Simulation summary

At the r2SCAN level, Mg2GaCrN4 (space group Pmn21) shows an average on-site plus induced spin moment μ_s per Cr of 1 μ_B.
According to PBEsol, monoclinic FeMn4Ni5 (space group C2/m, no. 12) has a total magnetic moment per atom of 2.07 μ_B/atom.